First-principles data

[PBEsol+DMFT] tetragonal ruthenium palladium silicide (RuPdSi) in P4/nmm: electronic heat capacity coefficient = 7.890 mJ/(mol K²)